Simulation summary

Calculations on La2Cu2Sn [Cmmm, orthorhombic] with PET-OMat-S (machine-learned potential) yield a lowest optical phonon frequency at Γ (imaginary shown as negative) of 62.78 1/cm.